Calculated properties

Calculations on Ti3Rh2Ag (P4/mmm) with DFT (PBEsol) yield a cell volume V of 91.05 Å³, a number of formula units Z of 1 and a volume per atom of 15.18 Å³. Calculations on Pb3MgSe2Te2 (R3m) with optB88-vdW yield a cell volume V (hexagonal axes, 24 atoms) of 755.0 Å³. With vdW-DF3-opt2, we obtain for PdIn (Pm-3m) a unit cell volume of 35.06 Å³ and a number of atoms in the cell of 2. With optPBE-vdW, we obtain for SnSe (#221) a volume of the conventional unit cell of 51.52 Å³ and a number of atoms in the cell of 2. With SevenNet-0 (machine-learned potential), we obtain for Mg2CdZnO4 (#65) a volume of the conventional unit cell of 175.2 Å³ and a number of formula units Z of 2. With PET-MAD-S 1.6 (machine-learned potential), we obtain for Tl2ZrF6 (#164) a cell volume of 156.3 Å³ and a number of formula units Z of 1. Calculations on Ruddlesden-Popper Ba2SnO4 (I4/mmm) with PET-MAD-S 1.6 (machine-learned potential) yield a conventional cell volume of 230.2 Å³ and a number of formula units Z of 2. Calculations on NaCl-type AlAs with DFT (r2SCAN) yield a volume of the conventional unit cell (Z = 4) of 145.5 Å³ and a volume per atom of 18.18 Å³. Calculations on SnO2 (P21/c) with vdW-DF3-opt1 (remark: doubtful: it relaxed to a cell whose proportions differ from the given one's by over 8%) yield a unit cell volume of 284.7 Å³ and a number of formula units Z of 8. With vdW-DF3-opt2, we obtain for La3As2Sb (P-3m1) a volume of the unit cell (6 atoms) of 184.7 Å³ and a volume per atom of 30.78 Å³. Calculations on Mo2CoCu (#25) with DFT (r2SCAN) yield a unit-cell volume of 52.28 Å³, a number of formula units Z of 1 and a volume per atom of 13.07 Å³. Calculations on HfTi2O6 (#12) with DFT (r2SCAN) yield a unit-cell volume (18 atoms) of 206.2 Å³. With MACE-MPA-0 (machine-learned potential), we obtain for Ta2Mo2CN3 (C2/m) (remark: doubtful: it relaxed to a cell whose proportions differ from the given one's by over 8%) a unit-cell volume of 171.9 Å³, a number of formula units Z of 2 and a volume per atom of 10.75 Å³. Calculations on GeSi4C (#156) with PET-OMAD-S (machine-learned potential) yield a unit-cell volume of 103.1 Å³, a number of formula units Z of 1 and a volume per atom of 17.18 Å³. Calculations on Hf2ZrGeO8 (#10) with DFT (r2SCAN) yield a volume of the unit cell of 141.2 Å³ and a number of formula units Z of 1. Calculations on Cr5Fe3 (#65) with DFT-LDA (remark: doubtful) yield a volume of the unit cell of 166.8 Å³, a number of formula units Z of 2 and a volume per atom of 10.42 Å³.